When Er<sub>3</sub>CuSnS<sub>7</sub> (space group P6<sub>3</sub>, No. 173) is calculated with r²SCAN, the maximum electro-optic figure of merit n³r is 14.3 pm/V and the maximum electro-optic figure of merit n³r/ε (ε along the field) is 0.94 pm/V.